DFT results

Compound & Symmetry & Case & Theory & Surface energy γ [J m-2] \\
\hline
IrSnTe$_{4}$ & C2/m & (010) facet, 6.1 Å slab & DFT-PBEsol & 0.67 \\
Co$_{5}$Ga & C2/m & (010) facet, terminated by half a plane of CoGa, with 2 Co beneath & DFT-r2SCAN & 2.23 \\